DFT results

Q: What does r²SCAN give for GdVO4 (P4/nbm) (at 300 K)?
A: The single-grain lattice thermal conductivity κ_l (a axis, 100 nm grain) is 4.7 W/m-K, the phonon thermal conductivity in the b direction inside one 100 nm grain is 4.7 W/m-K and the c-axis κ_ph within one 100 nm crystallite is 4.9 W/m-K.

Q: What does r²SCAN give for LaCr4Se8 (No. 166) (at 300 K) (remark: metallic, and in good metals electrons carry most of the heat; the lattice part leaves out scattering by electrons, so may be too high)?
A: The single-grain lattice thermal conductivity κ_l (a axis, 100 nm grain) is 2.3 W/m-K, the phonon thermal conductivity in the b direction inside one 100 nm grain is 2.3 W/m-K and the c-axis κ_ph within one 100 nm crystallite is 0.91 W/m-K.

Q: What does r²SCAN give for rhombohedral Cr2S3 (R-3) (at 600 K)?
A: The single-grain lattice thermal conductivity κ_l (a axis, 100 nm grain) is 5.4 W/m-K, the phonon thermal conductivity in the b direction inside one 100 nm grain is 5.4 W/m-K and the c-axis κ_ph within one 100 nm crystallite is 3.7 W/m-K.

Q: What does r²SCAN+rVV10 give for BaSrMnS3 (No. 62) (at 300 K)?
A: The single-grain lattice thermal conductivity κ_l (a axis, 100 nm grain) is 1.1 W/m-K, the phonon thermal conductivity in the b direction inside one 100 nm grain is 2.2 W/m-K and the c-axis κ_ph within one 100 nm crystallite is 0.97 W/m-K.

Q: What does r²SCAN give for matlockite-type BaClF (No. 129) (at 300 K)?
A: The single-grain lattice thermal conductivity κ_l (a axis, 100 nm grain) is 2.6 W/m-K, the phonon thermal conductivity in the b direction inside one 100 nm grain is 2.6 W/m-K and the c-axis κ_ph within one 100 nm crystallite is 1.6 W/m-K.

Task: estimate the r²SCAN result for Ca2ZrTiSi2O10 (No. 2) (at 300 K).
Answer: single-grain lattice thermal conductivity κ_l (a axis, 100 nm grain) 2.7 W/m-K, phonon thermal conductivity in the b direction inside one 100 nm grain 3.0 W/m-K and c-axis κ_ph within one 100 nm crystallite 2.5 W/m-K

Task: estimate the r²SCAN result for PdSb2O6 (No. 136) (at 600 K).
Answer: single-grain lattice thermal conductivity κ_l (a axis, 100 nm grain) 7.9 W/m-K, phonon thermal conductivity in the b direction inside one 100 nm grain 7.9 W/m-K and c-axis κ_ph within one 100 nm crystallite 8.2 W/m-K

Q: What does r²SCAN give for stillwellite-type LaSiBO5 (No. 144) (at 600 K)?
A: The single-grain lattice thermal conductivity κ_l (a axis, 100 nm grain) is 1.5 W/m-K, the phonon thermal conductivity in the b direction inside one 100 nm grain is 1.5 W/m-K and the c-axis κ_ph within one 100 nm crystallite is 3.2 W/m-K.

Task: estimate the r²SCAN result for hexagonal BaAl2O4 (No. 173) (at 300 K).
Answer: single-grain lattice thermal conductivity κ_l (a axis, 100 nm grain) 0.98 W/m-K, phonon thermal conductivity in the b direction inside one 100 nm grain 0.98 W/m-K and c-axis κ_ph within one 100 nm crystallite 2.2 W/m-K

Task: estimate the r²SCAN result for Ga2(SeO4)3 (No. 148) (at 300 K).
Answer: single-grain lattice thermal conductivity κ_l (a axis, 100 nm grain) 1.3 W/m-K, phonon thermal conductivity in the b direction inside one 100 nm grain 1.3 W/m-K and c-axis κ_ph within one 100 nm crystallite 1.3 W/m-K

Q: What does r²SCAN+rVV10 give for WSe2 (No. 187) (at 600 K)?
A: The single-grain lattice thermal conductivity κ_l (a axis, 100 nm grain) is 15 W/m-K, the phonon thermal conductivity in the b direction inside one 100 nm grain is 15 W/m-K and the c-axis κ_ph within one 100 nm crystallite is 0.34 W/m-K.

Task: estimate the r²SCAN result for AuOF (No. 148) (at 600 K).
Answer: single-grain lattice thermal conductivity κ_l (a axis, 100 nm grain) 1.0 W/m-K, phonon thermal conductivity in the b direction inside one 100 nm grain 1.0 W/m-K and c-axis κ_ph within one 100 nm crystallite 0.89 W/m-K

Task: estimate the r²SCAN+rVV10 result for Au2Se (No. 129) (at 300 K).
Answer: single-grain lattice thermal conductivity κ_l (a axis, 100 nm grain) 1.6 W/m-K, phonon thermal conductivity in the b direction inside one 100 nm grain 1.6 W/m-K and c-axis κ_ph within one 100 nm crystallite 0.41 W/m-K

Q: What does r²SCAN+rVV10 give for RbSmSe2 (R-3m) (at 300 K)?
A: The single-grain lattice thermal conductivity κ_l (a axis, 100 nm grain) is 3.0 W/m-K, the phonon thermal conductivity in the b direction inside one 100 nm grain is 3.0 W/m-K and the c-axis κ_ph within one 100 nm crystallite is 1.5 W/m-K.

Task: estimate the r²SCAN result for GaAlTeO6 (No. 102) (at 300 K).
Answer: single-grain lattice thermal conductivity κ_l (a axis, 100 nm grain) 12 W/m-K, phonon thermal conductivity in the b direction inside one 100 nm grain 12 W/m-K and c-axis κ_ph within one 100 nm crystallite 12 W/m-K

Task: estimate the r²SCAN+U result for Cu2NiMn3O8 (R-3m) (at 600 K).
Answer: single-grain lattice thermal conductivity κ_l (a axis, 100 nm grain) 2.3 W/m-K, phonon thermal conductivity in the b direction inside one 100 nm grain 2.3 W/m-K and c-axis κ_ph within one 100 nm crystallite 2.4 W/m-K